Simulation summary

## galena (PbS)
PBEsol results
mean linear thermal expansion coefficient at 300 K: 19.77 10⁻⁶/K
mean Grüneisen parameter at 300 K: 2.301
heat capacity at constant pressure at 300 K: 50.32 J/(mol K)
entropy at 298.15 K: 89.58 J/(mol K)
measured: linear thermal expansion coefficient 20.27 10⁻⁶/K (rock salt), Grüneisen parameter 2 (NaCl type), heat capacity 49.5 J/(mol K) (298 K), standard entropy 91.3 J/(mol K) (cubic, 298 K)